DFT results

Compound & Symmetry & Functional & Result \\
\hline
Mg2HfVO6 & P1 & r2SCAN+U & energy above hull 66 meV/atom; density 5.84 g/cm³; formation energy with spin-orbit coupling -3.087 eV/atom \\
Ce2LaTl3Se6 & C2/m & r2SCAN+rVV10 & energy above hull 0.0 meV/atom; cohesive energy 4.62 eV/atom; density 6.67 g/cm³; formation energy with spin-orbit coupling -1.528 eV/atom \\
PtCa2O4 & Imma & r²SCAN & energy above hull 94 meV/atom; cohesive energy 5.15 eV/atom; density 5.72 g/cm³; formation energy with spin-orbit coupling -2.134 eV/atom \\
CoAsO4 & C2/m & r2SCAN+U+rVV10 & energy above hull 87 meV/atom; density 5.36 g/cm³ \\
MnSrKCl6 & C2/c & r2SCAN+U+rVV10 & energy above hull 84 meV/atom; density 2.50 g/cm³ \\
CrNa2RbF6 & P21/c & r2SCAN+U & energy above hull 72 meV/atom; density 3.39 g/cm³ \\
6H-MgRbH3 & - & r²SCAN & energy above hull 0.0 meV/atom; cohesive energy 2.23 eV/atom; density 2.63 g/cm³ \\
Ac2SeF4 & R-3m & r²SCAN & energy above hull 0.0 meV/atom; cohesive energy 5.97 eV/atom; density 7.81 g/cm³; formation energy with spin-orbit coupling -4.096 eV/atom \\